Simulation summary

DFT-r2SCAN run on W4Mo (space group P-1, triclinic) finished: volume of the conventional unit cell = 79.31 Å³, number of formula units Z = 1, volume per atom = 15.86 Å³
DFT-PBE run on CsLiCdF4 (space group P4/mmm, tetragonal) finished: volume of the conventional unit cell = 146.8 Å³, number of atoms in the cell = 7